r2SCAN predicts that HfTiCu<sub>3</sub> intermetallic [P4/nmm] has an electric field gradient V<sub>zz</sub> at Hf of 8.94 ×10²¹ V/m², a (V<sub>xx</sub> − V<sub>yy</sub>)/V<sub>zz</sub> at the Hf site of 0.00, a Hf quadrupolar coupling constant C<sub>Q</sub> (absolute value) of 729 MHz, a highest zero-field quadrupole resonance frequency of the Hf nuclei of 156 MHz, an electric field gradient V<sub>zz</sub> at Ti of 2.16 ×10²¹ V/m² and a (V<sub>xx</sub> − V<sub>yy</sub>)/V<sub>zz</sub> at the Ti site of 0.00. r²SCAN+rVV10 predicts that rubidium silver lead bromide (Rb<sub>2</sub>AgPbBr<sub>5</sub>) [Cmc2<sub>1</sub>] has an electric field gradient V<sub>zz</sub> at Ag of 9.21 ×10²¹ V/m², a (V<sub>xx</sub> − V<sub>yy</sub>)/V<sub>zz</sub> at the Ag site of 0.40, an electric field gradient V<sub>zz</sub> at Pb of 5.26 ×10²¹ V/m² and a (V<sub>xx</sub> − V<sub>yy</sub>)/V<sub>zz</sub> at the Pb site of 0.60. r²SCAN+U+rVV10 gives thallium molybdenum bromide (Tl<sub>2</sub>MoBr<sub>6</sub>) [I4/m] an electric field gradient V<sub>zz</sub> at Tl of -1.98 ×10²¹ V/m², a (V<sub>xx</sub> − V<sub>yy</sub>)/V<sub>zz</sub> at the Tl site of 0.01, an electric field gradient V<sub>zz</sub> at Mo of -11.1 ×10²¹ V/m², a (V<sub>xx</sub> − V<sub>yy</sub>)/V<sub>zz</sub> at the Mo site of 0.00, a Mo quadrupolar coupling constant C<sub>Q</sub> (absolute value) of 5.91 MHz and a highest zero-field quadrupole resonance frequency of the Mo nuclei of 1.77 MHz. r2SCAN predicts that sodium lithium copper fluoride (NaLi<sub>4</sub>Cu<sub>3</sub>F<sub>12</sub>) [Im-3] has an electric field gradient V<sub>zz</sub> at Na of 0.00 ×10²¹ V/m², an electric field gradient V<sub>zz</sub> at Li of 0.03 ×10²¹ V/m², an electric field gradient V<sub>zz</sub> at Cu of -17.1 ×10²¹ V/m², a (V<sub>xx</sub> − V<sub>yy</sub>)/V<sub>zz</sub> at the Cu site of 0.09, a Cu quadrupolar coupling constant C<sub>Q</sub> (absolute value) of 91.1 MHz and a highest zero-field quadrupole resonance frequency of the Cu nuclei of 45.6 MHz.